r2SCAN predicts that Ca2RhGe (Amm2) has a plasma frequency of 3.44 eV, a rms Fermi velocity of 4.62 ×10⁵ m/s, a resistivity times mean free path of 21.0 ×10⁻¹⁶ Ω m², a lowest plasma frequency of 1.65 eV, a highest plasma frequency of 5.13 eV and a resistivity times mean free path along best axis of 10.5 ×10⁻¹⁶ Ω m².
r2SCAN predicts that wurtz-stannite Li2CdSiS4 (at a temperature of 300 K) has a cubic forces at classical thermal displacements percent of harmonic of 20, a four phonon percent of heat carrying phonons scattering of 10 and a tunnelling percent of conductivity of 2.
HSE06 gives Ca2TiSnO6 (Fm-3m) a theoretical band gap of 5.0 eV.
r2SCAN predicts that Y8Ga3Se4S (R-3m) has a states at the Fermi level per eV per atom of its element (Y 4d) of 0.39, a states at the Fermi level per eV per atom of its element (Ga 4s) of 0.002, a states at the Fermi level per eV per atom of its element (Ga 4p) of 0.39, a states at the Fermi level per eV per atom of its element (Se 4p) of 0.038 and a states at the Fermi level per eV per atom of its element (S 3p) of 0.024.
MACE-MPA-0 (machine-learned potential) gives TiMoP2 (P-3m1) a formation energy of -0.9 eV per atom.
r2SCAN predicts that Sr2Pd4CuGa3 (P-4m2) has an interband ε2 (0.5 eV) of 88, an interband ε2 (0.75 eV) of 46, an interband ε2 (1 eV) of 36, an interband ε2 (1.25 eV) of 22, an interband ε2 (1.5 eV) of 17 and an interband ε2 (2 eV) of 9.9.
r2SCAN gives MgZrRhCu (F-43m) an interband ε2 (0.5 eV) of 94, an interband ε2 (0.75 eV) of 36, an interband ε2 (1 eV) of 18, an interband ε2 (1.25 eV) of 11, an interband ε2 (1.5 eV) of 8.6 and an interband ε2 (2 eV) of 9.9.
HSE06 predicts that RbK5I6 (C2/m) has a theoretical band gap of 5.0 eV.
r2SCAN predicts that SrCuSi (P-6m2) has a bulk modulus of 63 GPa.
r2SCAN predicts that SrMgAu2Sn (I-4m2) has a field gradient Vzz (Sr) of 4.51 ×10²¹ V/m², a field gradient's asymmetry (Sr) of 0.00, a quadrupole coupling size (Sr) of 33.3 MHz, a highest NQR line (Sr) of 5.55 MHz, a field gradient Vzz (Mg) of 0.44 ×10²¹ V/m² and a field gradient's asymmetry (Mg) of 0.00.
r2SCAN+rVV10 predicts that Y4Sb3 (I-43d) has a nearest neighbours (Y–Sb) of 3.08 Å.
r2SCAN predicts that Hf5Cu3 (P4/mmm) has a magnetisation of 0.033 T and a spin polarisation at Fermi level of -4 %.
r2SCAN+rVV10 predicts that La3Te2S2 (C2/m) has a nearest neighbours (La–S) of 2.83 Å and a nearest neighbours (La–Te) of 3.24 Å.
optB86b-vdW gives HfTe2 (P63mc) a density of states within about 0.4 eV of the Fermi level of 0.307 states/eV per atom.
PET-OMat-S+D3(BJ) (machine-learned potential) gives Hg3S2Se (P63mc) (+1% biaxial strain in the (0001) plane) an energy relative to the unstrained cell of 1.372 meV/atom and a mean in-plane stress, positive in tension of 0.822 GPa.
r2SCAN+rVV10 with HSE06 band edges gives Sr incorporated on the Ag sublattice (Sr_Ag) in Ag2GeTe2S (Cmc2_1) (Δμ at the growth limit of lowest defect ΔHf) a formation energy with Fermi level in mid gap of 1.53 eV.